Simulation summary

Formula, Space group, Theory, Result
tetragonal potassium gallium disulfide (KGaS₂), I4/mcm, PBEsol, volume of the conventional unit cell (Z = 4) 360.6 Å³; volume per atom 22.53 Å³
orthorhombic-II hafnium dioxide, -, r²SCAN, volume of the conventional unit cell (12 atoms) 118.8 Å³
tetragonal HfO₈TiZr₂, I4/mmm, r²SCAN, volume of the conventional unit cell (24 atoms) 251.7 Å³
rhombohedral Hg₅Se₃Te₂, R3m, HSE06, volume of the conventional unit cell (hexagonal axes) 953.6 Å³; number of formula units Z 3
monoclinic titanium trisulphide (TiS₃), P2₁/m, r²SCAN+D4, volume of the conventional unit cell (8 atoms) 149.6 Å³
rhombohedral BST 50/50 (BaSrTi₂O₆), R3m, rSCAN, volume of the conventional unit cell (hexagonal axes) 372.3 Å³; number of atoms in the cell 30
tetragonal As₂Cu₂Hf₂PbSi, P4̄m2, AM05, volume of the conventional unit cell 134.9 Å³; number of atoms in the cell 8; volume per atom 16.86 Å³
rhombohedral Cu₃Mg₂Zn, R3̄m, r²SCAN, volume of the conventional unit cell (hexagonal axes) 259.7 Å³; number of formula units Z 3; volume per atom 14.43 Å³
orthorhombic Si₄TaV, C222, LDA, volume of the conventional unit cell 474.5 Å³; number of atoms in the cell 36; volume per atom 13.18 Å³
aluminium antimonide (AlSb), -, PET-MAD-S 1.6 (machine-learned potential), volume of the conventional unit cell 236.6 Å³; number of atoms in the cell 8
orthorhombic Ge₂TaZr, Pmmm, PBE, volume of the conventional unit cell (4 atoms) 72.56 Å³
rhombohedral ClK₄P, R3̄m, PBEsol, "volume of the conventional unit cell (hexagonal axes, Z = 3) 671.3 Å³"
zinc telluride (ZnTe), -, PBEsol, volume of the conventional unit cell 223.2 Å³; number of formula units Z 4
rhombohedral InNaSeTe, R3m, vdW-DF-C09, "volume of the conventional unit cell (hexagonal axes, 12 atoms) 417.2 Å³"
hexagonal O₈W₃Zn₂, P6₃mc, HSE06, volume of the conventional unit cell (Z = 2) 288.6 Å³; volume per atom 11.10 Å³
B1 strontia, -, vdW-DF-cx, volume of the conventional unit cell 135.4 Å³; number of atoms in the cell 8; volume per atom 16.93 Å³